| crystal | symmetry | method | result |
|---|---|---|---|
| Rb$_{3}$Ta(O$_{2}$)$_{4}$ | I$\bar{4}$2m | r2SCAN | rms displacement at 298 K (Rb, c) 0.194 Å; rms displacement at 298 K (Rb, perpendicular to c) 0.135 Å; rms displacement at 298 K (Ta, c) 0.103 Å; rms displacement at 298 K (Ta, perpendicular to c) 0.097 Å; rms displacement at 298 K (O, c) 0.142 Å; rms displacement at 298 K (O, perpendicular to c) 0.140 Å |
| Cu$_{3}$Si | I4/mmm | r2SCAN | rms displacement at 298 K (Cu, c) 0.083 Å; rms displacement at 298 K (Cu, perpendicular to c) 0.083 Å; rms displacement at 298 K (Si, c) 0.079 Å; rms displacement at 298 K (Si, perpendicular to c) 0.078 Å |
| KAl$_{2}$Br$_{7}$ | P2$_{1}$/c | r²SCAN+rVV10 | rms displacement at 298 K (K, a) 0.215 Å; rms displacement at 298 K (K, b) 0.293 Å; rms displacement at 298 K (K, c) 0.194 Å; rms displacement at 298 K (Al, a) 0.174 Å; rms displacement at 298 K (Al, b) 0.177 Å; rms displacement at 298 K (Al, c) 0.177 Å |
| GdBiO$_{4}$ | C2/c | r2SCAN | rms displacement at 298 K (Gd, a) 0.067 Å; rms displacement at 298 K (Gd, b) 0.066 Å; rms displacement at 298 K (Gd, c) 0.070 Å; rms displacement at 298 K (Bi, a) 0.062 Å; rms displacement at 298 K (Bi, b) 0.068 Å; rms displacement at 298 K (Bi, c) 0.056 Å |
| Mg2ZnAs2 | P3m1 | r2SCAN | rms displacement at 298 K (Mg, c) 0.113 Å; rms displacement at 298 K (Mg, perpendicular to c) 0.119 Å; rms displacement at 298 K (Zn, c) 0.125 Å; rms displacement at 298 K (Zn, perpendicular to c) 0.106 Å; rms displacement at 298 K (As, c) 0.095 Å; rms displacement at 298 K (As, perpendicular to c) 0.094 Å |
| KFeH$_{4}$P$_{4}$O$_{14}$ | P$\bar{1}$ | r²SCAN+U+rVV10 | rms displacement at 298 K (O, a) 0.116 Å; rms displacement at 298 K (O, b) 0.120 Å; rms displacement at 298 K (O, c) 0.114 Å |
| TlTi2(PO4)3 | R-3c | r2SCAN | rms displacement at 298 K (O, c) 0.098 Å; rms displacement at 298 K (O, perpendicular to c) 0.107 Å |
| Sr$_{2}$CuZn$_{2}$P$_{3}$ | P6$_{3}$/mmc | r2SCAN | rms displacement at 298 K (P, c) 0.087 Å; rms displacement at 298 K (P, perpendicular to c) 0.080 Å |
| CaO3 | Aea2 | r2SCAN | rms displacement at 298 K (Ca, a) 0.106 Å; rms displacement at 298 K (Ca, b) 0.097 Å; rms displacement at 298 K (Ca, c) 0.093 Å; rms displacement at 298 K (O, a) 0.123 Å; rms displacement at 298 K (O, b) 0.107 Å; rms displacement at 298 K (O, c) 0.104 Å |
| ZnInGaO4 | Cmcm | r2SCAN | rms displacement at 298 K (Ga, a) 0.074 Å; rms displacement at 298 K (Ga, b) 0.064 Å; rms displacement at 298 K (Ga, c) 0.071 Å; rms displacement at 298 K (O, a) 0.093 Å; rms displacement at 298 K (O, b) 0.073 Å; rms displacement at 298 K (O, c) 0.076 Å |
| Ba4SeS3 | Cmmm | r²SCAN+rVV10 | rms displacement at 298 K (Ba, a) 0.100 Å; rms displacement at 298 K (Ba, b) 0.100 Å; rms displacement at 298 K (Ba, c) 0.100 Å; rms displacement at 298 K (Se, a) 0.102 Å; rms displacement at 298 K (Se, b) 0.102 Å; rms displacement at 298 K (Se, c) 0.103 Å |
| AgAsTeO$_{6}$ | P$\bar{3}$1c | r2SCAN | rms displacement at 298 K (Ag, c) 0.102 Å; rms displacement at 298 K (Ag, perpendicular to c) 0.134 Å; rms displacement at 298 K (As, c) 0.095 Å; rms displacement at 298 K (As, perpendicular to c) 0.068 Å; rms displacement at 298 K (Te, c) 0.096 Å; rms displacement at 298 K (Te, perpendicular to c) 0.066 Å |
| LaCo$_{2}$As$_{2}$ | I4/mmm | r2SCAN | rms displacement at 298 K (La, c) 0.084 Å; rms displacement at 298 K (La, perpendicular to c) 0.073 Å; rms displacement at 298 K (Co, c) 0.100 Å; rms displacement at 298 K (Co, perpendicular to c) 0.075 Å; rms displacement at 298 K (As, c) 0.085 Å; rms displacement at 298 K (As, perpendicular to c) 0.074 Å |
| dissakisite-(La) (CaLaMgAl$_{2}$Si$_{3}$O$_{12}$(OH)) | - | r2SCAN | rms displacement at 298 K (O, a) 0.076 Å; rms displacement at 298 K (O, b) 0.080 Å; rms displacement at 298 K (O, c) 0.078 Å |
| NaCaSiO$_{3}$(OH) | P2$_{1}$ | r2SCAN | rms displacement at 298 K (O, a) 0.101 Å; rms displacement at 298 K (O, b) 0.094 Å; rms displacement at 298 K (O, c) 0.101 Å |
| BaIn$_{2}$ | Imma | r2SCAN | rms displacement at 298 K (Ba, a) 0.114 Å; rms displacement at 298 K (Ba, b) 0.112 Å; rms displacement at 298 K (Ba, c) 0.122 Å; rms displacement at 298 K (In, a) 0.105 Å; rms displacement at 298 K (In, b) 0.116 Å; rms displacement at 298 K (In, c) 0.106 Å |
| MgNiP$_{2}$O$_{7}$ | C2 | r²SCAN+U | rms displacement at 298 K (P, a) 0.065 Å; rms displacement at 298 K (P, b) 0.077 Å; rms displacement at 298 K (P, c) 0.064 Å; rms displacement at 298 K (O, a) 0.104 Å; rms displacement at 298 K (O, b) 0.118 Å; rms displacement at 298 K (O, c) 0.096 Å |
| Ca4GeN4 | P21/c | r2SCAN | rms displacement at 298 K (N, a) 0.087 Å; rms displacement at 298 K (N, b) 0.080 Å; rms displacement at 298 K (N, c) 0.088 Å |
| BaGeTeO$_{6}$ | P$\bar{3}$1c | r2SCAN | rms displacement at 298 K (Ba, c) 0.075 Å; rms displacement at 298 K (Ba, perpendicular to c) 0.099 Å; rms displacement at 298 K (Ge, c) 0.081 Å; rms displacement at 298 K (Ge, perpendicular to c) 0.063 Å; rms displacement at 298 K (Te, c) 0.076 Å; rms displacement at 298 K (Te, perpendicular to c) 0.060 Å |
| ThHTeI | R3m | r²SCAN+rVV10 | rms displacement at 298 K (Th, c) 0.109 Å; rms displacement at 298 K (Th, perpendicular to c) 0.077 Å; rms displacement at 298 K (H, c) 0.179 Å; rms displacement at 298 K (H, perpendicular to c) 0.147 Å; rms displacement at 298 K (Te, c) 0.102 Å; rms displacement at 298 K (Te, perpendicular to c) 0.100 Å |
| Gd$_{2}$ZnO$_{4}$ | C2/m | r2SCAN | rms displacement at 298 K (Gd, a) 0.074 Å; rms displacement at 298 K (Gd, b) 0.066 Å; rms displacement at 298 K (Gd, c) 0.072 Å; rms displacement at 298 K (Zn, a) 0.083 Å; rms displacement at 298 K (Zn, b) 0.171 Å; rms displacement at 298 K (Zn, c) 0.083 Å |
| LaAlSi$_{2}$ | P$\bar{3}$m1 | r2SCAN | rms displacement at 298 K (La, c) 0.074 Å; rms displacement at 298 K (La, perpendicular to c) 0.080 Å; rms displacement at 298 K (Al, c) 0.089 Å; rms displacement at 298 K (Al, perpendicular to c) 0.088 Å; rms displacement at 298 K (Si, c) 0.087 Å; rms displacement at 298 K (Si, perpendicular to c) 0.085 Å |
| Ca$_{2}$Ni$_{3}$O$_{8}$ | C2/m | r²SCAN+U | rms displacement at 298 K (Ca, a) 0.072 Å; rms displacement at 298 K (Ca, b) 0.075 Å; rms displacement at 298 K (Ca, c) 0.076 Å; rms displacement at 298 K (Ni, a) 0.062 Å; rms displacement at 298 K (Ni, b) 0.057 Å; rms displacement at 298 K (Ni, c) 0.055 Å |